Within r2SCAN, BiK₅O₅ [C2/c] is found to have a unit-cell volume of 859.8 Å³ and a number of atoms in the cell of 44.